Calculations on TiFePd2 in I4/mmm with PBEsol+SOC yield a magnetic moment of 0.59 μB/atom.